- VRu2Zn (Fm-3m): r2SCAN meta-GGA cell volume 212.8 Å³, number of atoms in the cell 16